First-principles data

SrO(100)/Y$_{3}$TaO$_{7}$(010) heterostructure by r2SCAN+rVV10 with HSE06 band edges => VBO (SrO relative to Y$_{3}$TaO$_{7}$) 0.405 eV, CBO (SrO relative to Y$_{3}$TaO$_{7}$) 0.114 eV
F1 O4 Rb1 S1 in P-1, No. 2 by r²SCAN => distance between the nearest sulfur and oxygen atoms 1.44 Å, distance between the nearest oxygen and fluorine atoms 1.46 Å, distance between the nearest rubidium and oxygen atoms 2.95 Å
K2 Mg2 Sn1 Te4 in C2/m, No. 12 by GGA-PBEsol => compression modulus 21 GPa
Hf2 N2 S1 in Immm, No. 71, -3.6% uniaxial strain along [010], other dimensions held by sX-LDA => calculated lowest direct bandgap 2.807 eV
Co10Ge3O16 in R-3m, at 300 K by r2SCAN+U => 3rd-order/2nd-order force ratio in percent for thermal displacements with classical statistics 16, percent of heat-carrying phonon scattering due to four-phonon processes 5, Wigner coherence term as a percentage of total κ$_{L}$ 7
Ca1 Np1 O6 Ti1 in P-31c, No. 163 by r2SCAN+U => depth of the opposite-spin VBM below the overall VBM 0.24 eV, opposite-spin conduction band edge above the CBM 0.17 eV
Co3 Cr1 O8 in Cc, No. 9 by r2SCAN+U => electric field gradient (EFG) V$_{zz}$ at chromium nuclei 6.78 ×10²¹ V/m², (V$_{xx}$ − V$_{yy}$)/V$_{zz}$ at the Cr site 0.26, Cr quadrupolar coupling magnitude 24.6 MHz, highest Cr NQR frequency 12.4 MHz
Ni1 O7 P2 Zn1 in P2$_{1}$/c, No. 14 by r2SCAN+U => energy above hull (E$_{hull}$) 0.0 meV atom⁻¹, theoretical density 4.16 g/cc
La4IrTe2Se in P2/m by r2SCAN+rVV10 => distance between the nearest lanthanum and iridium atoms 2.87 Å, distance between the nearest lanthanum and selenium atoms 3.04 Å, distance between the nearest lanthanum and tellurium atoms 3.20 Å
Ga3 Ti2 Zn1(131) slab in Cmmm, No. 65 by RPBE (remark: on (131), C next to Ga and Ti, O to Ti) => activation barrier E$_{a}$ for dissociating gaseous CO on the surface, calculated with the RPBE functional 0.23 eV, activation barrier E$_{a}$ for CO(ads) dissociation calculated with the RPBE functional 1.71 eV, transition-state energy E$_{TS}$ for dissociative adsorption of CO with the RPBE functional 0.23 eV
Sr4 Te3 in R-3m, No. 166 by HSE => calculated band gap 0.00 eV
In3 Mg2 Pt4 in Cmce, No. 64 by r²SCAN => reflectance at 450 nm 52 %, reflectance at 550 nm 61 %, reflectance at 633 nm 65 %, reflectance at 650 nm 67 %
Ca1 Co2 P2 in I4/mmm, No. 139 by r²SCAN => mean Ca Bader volume 12.0 Å3, mean Co Bader volume 11.7 Å3, mean P Bader volume 17.4 Å3
Al1 La1 Zn1 in Pnma, No. 62 by r²SCAN => color coordinate L* 81, a* 1, CIE 1976 b* coordinate -3, chroma in the CIE L*a*b* colour space 3
As1 Ca1 O6 V1 in P-31c, No. 163 by r²SCAN => m$_{n}$* parallel to the (001) plane 0.95 m_e
Nd3 P1 S3 in R3c, No. 161 by r²SCAN (remark: 4f moments left out) => net magnetic moment μ 0.00 μB/atom
Ba1 In1 Mg1 in P4/nmm, No. 129 by r²SCAN => ε$_{1}$ at 633 nm 0.28, imaginary part of the relative permittivity at 633 nm 17
As1 La3 Te6 in Cmc2$_{1}$, No. 36 by r2SCAN+rVV10 => average volume per atom 36.1 Å^3/atom
O4 V1 Zn2 in Imma, No. 74 by HSE => maximum absolute local magnetic moment on V (atomic-sphere integration) 0.79 μB
Zr3VS8 in R-3m by r2SCAN+rVV10 => mean Zr Bader volume 12.2 Å3, mean V Bader volume 9.2 Å3, mean S Bader volume 27.6 Å3
O3 Rb2 Sn2(10-17) slab in R-3m, No. 166 by r²SCAN => surface energy per unit area 0.42 J/m^2
K4 O4 Th1(001) slab in C2/m, No. 12 by r2SCAN+rVV10 => E$_{vac}$ − E$_{CBM}$ (semilocal DFT) 0.02 eV, surface semilocal ionization energy 1.61 eV
O5 Sc2 Se1 Sr3 in P4/mmm, No. 123 by r²SCAN => mean Sr Bader volume 17.6 Å3, mean Sc Bader volume 8.7 Å3, mean O Bader volume 14.8 Å3, mean Se Bader volume 38.5 Å3
Al1 N1 O2 Zn2 in Cmc2$_{1}$, No. 36, Zn-site Co ($\mathrm{Co_{Zn}}$) by r2SCAN with HSE06 band edges (remark: further charges may be stable) => E(+2/+1) - E$_{VBM}$ 0.12 eV, E$_{CBM}$ - E(+2/+1) 3.19 eV, E(+1/0) - E$_{VBM}$ 1.28 eV, E$_{CBM}$ - E(+1/0) 2.03 eV
In3 Se2 Te2 in C2/m, No. 12 by G0W0 from r2SCAN => G0W0 electron lifetime at 2 eV 5.8 fs, hot-electron inelastic mean free path at 2 eV calculated with G0W0 2.4 nm, hot-electron inelastic mean free path at 5 eV calculated with G0W0 1.7 nm, G0W0 hole lifetime at 2 eV 7.0 fs, inelastic scattering length of holes at 2 eV in the G0W0 approximation 3.3 nm
Ni3PtSi4 in Pm by r²SCAN => compression modulus 183 GPa
Ag2 Cd1 S3 Se1 Si1(110) slab in Cm, No. 8, top layer half a layer of Cd, then Se, from the bulk band edges by HSE => conduction band minimum below the vacuum level 3.85 eV
Sr2YLaIr in P4/mmm by GGA-PBEsol => frequency of the lowest Γ-point optical mode (negative values denote imaginary frequencies) 44.07 cm^-1
L21 Co$_{2}$FeAl by r²SCAN => G 120 GPa, modulus of elasticity 302 GPa, Poisson ratio 0.25, theoretical density 7.36 g/cc, inverse volume compressibility 205 GPa, elastic anisotropy index Aᵁ 0.75
In1 P1 S4 Zn1 in Imma, No. 74 by GGA-PBEsol => calculated lowest direct bandgap 1.014 eV
Nb1 Ru1 Ta1 V1 in F-43m, No. 216 by r²SCAN => Fermi-level density of states 0.47 per eV per atom
Bi2 In1 O7 Ta1 in Imma, No. 74 by r²SCAN => electric field gradient (EFG) V$_{zz}$ at indium nuclei 11.7 ×10²¹ V/m², (V$_{xx}$ − V$_{yy}$)/V$_{zz}$ at the In site 0.60, In quadrupolar coupling magnitude 217 MHz, highest In NQR frequency 35.2 MHz, electric field gradient (EFG) V$_{zz}$ at tantalum nuclei 16.8 ×10²¹ V/m², (V$_{xx}$ − V$_{yy}$)/V$_{zz}$ at the Ta site 0.07